First-principles data

Nb₃NiB₇ (Cmcm, #63) by r2SCAN -> unscreened plasma energy of free electrons 3.89 eV, least unscreened plasma energy over polarisations 3.66 eV, lowest plasmon 23.36 eV, plasmonic quality −ε1/ε2 at 633 nm 0.12, sunlight absorbed by an opaque piece 39 %, daylight through a 10 nm film 19 %
CsRbGeSe2S (C2/m) by r2SCAN+rVV10 -> electron density of states mass 1.4 m_e, effective density of conduction states at 300 K 4.1e+19 per cm³, distance to the next conduction band 0.53 eV, hole mass 2.5 m_e, hole density of states mass 3.6 m_e, effective density of valence states at 300 K 1.7e+20 per cm³
ScMgNiRh (P4mm, #99) by r2SCAN -> permittivity at 633 nm (ε1) -7.9, permittivity at 633 nm (ε2) 12
CrCo₂GaC (P4/mmm, #123), neutral V_C center, 30-atom supercell, elemental reference states by PBEsol -> formation energy 0.6 eV
Nb₃CON (Imm2, #44) by RPA@r2SCAN -> formation energy -1.2 eV per atom
Eu₂B₅O₉Cl (Pnn2, #34) by r2SCAN -> electron effective mass 0.63 electron masses
Zr2CuIn (P4/mmm) by r2SCAN -> shear modulus 42.5 GPa, Young's modulus 113 GPa, Poisson ratio 0.33, density 7.69 g/cm³, hydrostatic bulk modulus 110 GPa, universal anisotropy index 0.42
BaScF₅ (Immm, #71) by r2SCAN -> r2SCAN gap without the coupling 7.22 eV